[r2SCAN meta-GGA] La2Pt2Bi (P4/mbm): net magnetic moment per formula unit = 0.00 μB
[DFT-LDA] Ta₅Co (No. 10): net magnetic moment per formula unit = 0.50 μB